orthorhombic CrRu2MgZn in Pmmn, (100) in-plane biaxial strain of +0.75% / DFT (r2SCAN) / largest Cr–ligand distance in the first coordination shell 3.128 angstrom / out-of-plane strain ε_⊥ for the (100) orientation -0.637 %